Calculated properties

Rh2CaBaN2 (space group P-4m2)
functional: r2SCAN meta-GGA
remark: metallic, and in good metals electrons carry most of the heat
bulk over shear modulus: 2.25
longitudinal sound speed: 5.26 km/s
transverse sound speed: 2.78 km/s
mean sound speed: 3.11 km/s
Debye temperature: 351 K
minimum lattice thermal conductivity: 0.87 W/(m K)